DFT results

[LDA] AuCu₂Te₆ in P-31m: volume of the unit cell = 207.1 Å³, number of atoms in the cell = 9